Formula & Symmetry & Method & Result \\
\hline
monoclinic Co$_{3}$NiAlSi$_{3}$ (cobalt nickel aluminum silicide) & Pm & r2SCAN meta-GGA & modulus of rigidity (G) 105 GPa; Young modulus 264 GPa \\
Ta7V6 & R-3m & r2SCAN meta-GGA & modulus of rigidity (G) 51.4 GPa; Young modulus 142 GPa; Poisson's ratio (μ) 0.39; theoretical density 12.6 g/cm³; hydrostatic bulk modulus 208 GPa; A$_{U}$ 0.03 \\
tetragonal PrVO$_{4}$ (praseodymium vanadium oxide) & I4$_{1}$/a & r2SCAN+U & modulus of rigidity (G) 55 GPa; Young modulus 147 GPa \\
tetragonal La-Cu-Au-Ga compound La$_{2}$CuAu$_{4}$Ga$_{3}$ & P-4m2 & r2SCAN meta-GGA & modulus of rigidity (G) 22.5 GPa; Young modulus 62.9 GPa; Poisson's ratio (μ) 0.40; theoretical density 10.8 g/cm³; hydrostatic bulk modulus 102 GPa; A$_{U}$ 1.6 \\
orthorhombic Mg-In-Sn compound Mg$_{5}$InSn$_{6}$ & Immm & r2SCAN meta-GGA & modulus of rigidity (G) 10.1 GPa; Young modulus 28.3 GPa; Poisson's ratio (μ) 0.41; theoretical density 5.46 g/cm³; hydrostatic bulk modulus 49.9 GPa; A$_{U}$ 1.6 \\
monoclinic Cd$_{12}$GeHg$_{5}$S$_{12}$Se$_{6}$ & Cm & r2SCAN+rVV10 & modulus of rigidity (G) 11 GPa; Young modulus 30 GPa \\
cubic Ti-Zn-In compound Ti$_{6}$ZnIn & Pm-3 & r2SCAN meta-GGA & modulus of rigidity (G) 68.7 GPa; Young modulus 170 GPa; Poisson's ratio (μ) 0.24; theoretical density 5.69 g/cm³; hydrostatic bulk modulus 108 GPa; A$_{U}$ 0.09 \\
monoclinic C$_{12}$H$_{2}$AgCl$_{2}$N$_{4}$ & P2/c & r2SCAN+rVV10 & modulus of rigidity (G) 10.8 GPa; Young modulus 28.5 GPa; Poisson's ratio (μ) 0.32; theoretical density 2.41 g/cm³; hydrostatic bulk modulus 24.3 GPa; A$_{U}$ 1.3 \\